Computed values

| Crystal | Symmetry | Theory | Result |
|---|---|---|---|
| Fe2Ni | P-3m1 | MACE-MPA-0 (machine-learned potential) | unit cell volume (Z = 2) 70.41 Å³; volume per atom 11.74 Å³ |
| Ca5N2S2 | C2/m | hybrid DFT (HSE06) | unit cell volume (18 atoms) 372.2 Å³ |
| WMo3Te8 | Pmm2 | rev-vdW-DF2 | unit cell volume 307.7 Å³; number of formula units Z 1; volume per atom 25.64 Å³ |
| lead chromium oxide (Pb3Cr2O8) | C2/c, no. 15 | r2SCAN+U | conventional cell volume (52 atoms) 795.1 Å³ |
| Nb2CN | Imm2, no. 44 | DFT (PBE) | unit cell volume 89.95 Å³; number of atoms in the cell 8 |
| lithium silver aluminum oxide (Li3AgAl4O8) | R-3m, no. 166 | SevenNet-0 (machine-learned potential) | unit cell volume (hexagonal axes, 48 atoms) 498.5 Å³; volume per atom 10.38 Å³ |
| covellite CuS | P63/mmc | PBE0 | cell volume V (12 atoms) 205.8 Å³ |
| cobalt nickel tungsten phosphide (CoNiW2P4) | P-3m1, no. 164 | DFT (LDA) | unit cell volume (8 atoms) 102.8 Å³ |
| silver magnesium aluminum telluride (AgMg2AlTe4) | I-42m, no. 121 | r2SCAN+rVV10 | conventional cell volume (16 atoms) 508.8 Å³; volume per atom 31.80 Å³ |
| sodium hydride (NaH) | Fm-3m, no. 225 | RPBE | cell volume V 119.6 Å³; number of atoms in the cell 8 |
| AcCdTl | P63mc | DFT (PBE) | unit cell volume (6 atoms) 188.7 Å³ |
| Hg3PClI2 | Pm, no. 6 | hybrid DFT (HSE06) | volume of the unit cell (7 atoms) 242.0 Å³ |
| iron cobalt silicide (FeCoSi) | P-3m1, no. 164 | DFT (PBE) | unit cell volume 65.61 Å³; number of formula units Z 2 |
| Ba2FePdCuZnAs4 | Pccm, no. 49 | DFT (r2SCAN) | unit cell volume 439.0 Å³; number of atoms in the cell 20 |
| Ca-Pd-Au compound CaPdAu6 | I4/mmm, no. 139 | DFT (PBEsol) | cell volume 278.7 Å³; number of formula units Z 2; volume per atom 17.42 Å³ |
| Mn-Ni-Zn-Ga compound Mn3NiZnGa | Immm, no. 71 | DFT (r2SCAN) | unit-cell volume (Z = 4) 327.8 Å³ |